rev-vdW-DF2 predicts that LaGe2SbSe6 (R3) has a volume of the unit cell (hexagonal axes, Z = 3) of 854.1 Å³.
r2SCAN gives La4SiGeS2 (I-4m2) a volume of the unit cell of 452.7 Å³ and a number of formula units Z of 2.
r2SCAN gives AlIn2N3 (P3m1) a volume of the unit cell of 83.02 Å³ and a number of formula units Z of 1.
r2SCAN gives Y2GaSn (P21/m) a volume of the unit cell (Z = 2) of 205.5 Å³.
AM05 gives AlPO2Se2 (P1) a volume of the unit cell of 129.7 Å³ and a number of atoms in the cell of 6.
PBE+D3(BJ) gives Sc2Sb2SeTe5 (Cm) a volume of the unit cell of 592.1 Å³ and a number of atoms in the cell of 20.
PBEsol gives terbium dialuminide (TbAl2) (I41/amd) a volume of the unit cell of 235.7 Å³ and a number of atoms in the cell of 12.
r2SCAN predicts that Ag2Ge13O24 (Pm) has a volume of the unit cell (Z = 2) of 806.5 Å³.
LDA gives NiB (Cmcm) a volume of the unit cell of 61.09 Å³, a number of formula units Z of 4 and a volume per atom of 7.636 Å³.
AM05 predicts that ordered CoGe0.25Si0.75 (R3) has a volume of the unit cell (hexagonal axes) of 258.3 Å³ and a number of atoms in the cell of 24.
PET-OMat-S (machine-learned potential) gives silver(I) oxide (Ag2O) (Cmcm) a volume of the unit cell (12 atoms) of 197.9 Å³ and a volume per atom of 16.49 Å³.
PET-MAD-S 1.6 (machine-learned potential) predicts that RbAsF4 (C2) has a volume of the unit cell (12 atoms) of 222.7 Å³ and a volume per atom of 18.56 Å³.
PBE+D3 gives Cu2AuCl3 (P-3m1) a volume of the unit cell (6 atoms) of 108.5 Å³ and a volume per atom of 18.09 Å³.
TPSS gives TiZrGe (P-62m) a volume of the unit cell of 159.9 Å³, a number of atoms in the cell of 9 and a volume per atom of 17.77 Å³.
PBE predicts that GeSi2O6 (C2) has a volume of the unit cell of 245.2 Å³ and a number of formula units Z of 2.
PET-OMAD-S (machine-learned potential) gives Pb2HfGeO8 (Cmmm) a volume of the unit cell (Z = 2) of 299.6 Å³.